{"compound": "tetragonal Ni2FeF6", "space_group": "P4_2/mnm, No. 136", "method": "r²SCAN+U", "conventional cell volume (Z = 2) [Å³]": 207.2}
{"compound": "rhombohedral BiInTeSe2", "space_group": "R3m, No. 160", "method": "DFT-r2SCAN", "unit-cell volume (hexagonal axes, 15 atoms) [Å³]": 459.4, "volume per atom [Å³]": 30.63}
{"compound": "Ta5C3", "space_group": "P63/mcm", "method": "DFT-PBEsol", "volume of the unit cell [Å³]": 196.4, "number of formula units Z": 2}
{"compound": "tetragonal Sr2YAu4Ga3", "space_group": "P-4m2, No. 115", "method": "DFT-r2SCAN", "cell volume V (10 atoms) [Å³]": 230.7}